DFT results

1. Tl₂CrPu₃O₁₂ (space group C2/m, no. 12): DFT-r2SCAN unit cell volume 607.3 Å³, number of formula units Z 2
2. CsLuO₂ (space group P2₁/m, no. 11): r2SCAN+rVV10 cell volume (48 atoms) 904.3 Å³
3. Er3CuAl3Sn2 (space group P-62m): DFT-r2SCAN cell volume (9 atoms) 190.4 Å³
4. CuAgZnSiSe4 (space group I-4): HISS+SOC conventional cell volume 362.1 Å³, number of atoms in the cell 16, volume per atom 22.63 Å³
5. LiTl₃O₂ (space group C2/m, no. 12): DFT-r2SCAN volume of the conventional unit cell 491.8 Å³, number of formula units Z 4
6. YCuSi (space group P6̄m2, no. 187): DFT-r2SCAN volume of the conventional unit cell 56.49 Å³, number of formula units Z 1
7. EuSc2Se4 (space group Pnma): PBE+U unit cell volume 697.2 Å³, number of formula units Z 4, volume per atom 24.90 Å³
8. rock-salt ScN (space group Fm-3m): DFT-PBEsol cell volume 89.08 Å³, number of formula units Z 4
9. AgMg₂₃Cd₇GaO₃₂ (space group Cm, no. 8): r2SCANh volume of the conventional unit cell (128 atoms) 1626 Å³, volume per atom 12.70 Å³
10. AlB2-type MgB2 (space group P6/mmm): r2SCAN+rVV10 unit-cell volume 28.56 Å³, number of atoms in the cell 3
11. BeInAl₂AsSe₄ (space group P1, no. 1): r2SCAN+rVV10 unit-cell volume (9 atoms) 212.0 Å³
12. Cs₂HfF₆ (space group P3̄m1, no. 164): vdW-DF3-opt2 unit cell volume 172.6 Å³, number of atoms in the cell 9
13. PbZn6In8Se20 (space group I-4): r2SCAN+rVV10 cell volume (70 atoms) 1860 Å³
14. AlB₅As₆ (space group Amm2, no. 38): GFN1-xTB (tight binding) conventional cell volume (Z = 2) 418.4 Å³, volume per atom 17.43 Å³
15. InTaF₈ (space group R3̄m, no. 166): r2SCAN+rVV10 unit-cell volume (hexagonal axes, Z = 3) 376.5 Å³, volume per atom 12.55 Å³
16. YCu4Zn (space group P-6m2): DFT-r2SCAN cell volume 89.64 Å³, number of atoms in the cell 6
17. CdZrCSe (space group P3m1): DFT-PBE cell volume V (Z = 1) 93.65 Å³, volume per atom 23.41 Å³
18. Sc5Pt8Al3 (space group Pm-3m): DFT-PBE unit cell volume 268.3 Å³, number of formula units Z 1
19. Li₃ScI₆ (space group C2, no. 5): r2SCAN+rVV10 cell volume V (20 atoms) 627.6 Å³, volume per atom 31.38 Å³
20. Ge₂N₂O (space group Cmc2₁, no. 36): SevenNet-0 (machine-learned potential) cell volume V 286.0 Å³, number of atoms in the cell 20, volume per atom 14.30 Å³
21. NaLiO (space group P6₃/mmc, no. 194): DFT-PBE conventional cell volume (6 atoms) 66.00 Å³
22. AgNi₂AlTe₄ (space group I4̄2m, no. 121): MACE-MPA-0 (machine-learned potential) cell volume V 436.8 Å³, number of formula units Z 2
23. SrYCuS₃ (space group P2₁/m, no. 11): SevenNet-l3i5 (machine-learned potential) unit-cell volume 274.6 Å³, number of atoms in the cell 12, volume per atom 22.88 Å³
24. Li₃SbTe₄ (space group I4̄2m, no. 121): PET-OMAD-S (machine-learned potential) conventional cell volume (16 atoms) 499.4 Å³